We ran harmonic phonons (r2SCAN+U, with PBEsol+U's Born charges) on layered LiCrO2 (space group R-3m) and found that its wavenumber of the largest imaginary mode at the r²SCAN+U level (written as negative, 0 if absent) is 0 cm^-1, its phonon ω_max (r2SCAN+U) is 690 cm^-1, its ⟨ωph⟩ (r2SCAN+U) is 401 cm^-1, its high-to-low edge ratio of the lowest vibrational band gap in r2SCAN with a Hubbard U correction (1 if no gap exists) is 1, its E_ZPE (r²SCAN+U) is 74.6 meV/atom and its S_vib (298 K, r2SCAN+U) is 56.4 J/(mol K).